First-principles data

Crystal; Symmetry; Method; Result
YMgRu intermetallic; #189; r2SCAN; "free-carrier plasma energy without interband screening 2.84 eV; lowest of the three principal unscreened plasma energies 2.70 eV; first (lowest) plasmon energy 8.91 eV; quasi-static Q_LSPR (−ε1/ε2) at 633 nm 0.15; total solar absorptance of an opaque surface 36 %; visible transmittance T_vis at a film thickness of 10 nm 18 %"
ScAg₃Au₁₂ intermetallic; #123; r2SCAN; "free-carrier plasma energy without interband screening 5.80 eV; lowest of the three principal unscreened plasma energies 4.97 eV; quasi-static Q_LSPR (−ε1/ε2) at 633 nm 2.7; total solar absorptance of an opaque surface 25 %; visible transmittance T_vis at a film thickness of 10 nm 48 %; spectral extent of optical hyperbolicity 0.00 eV"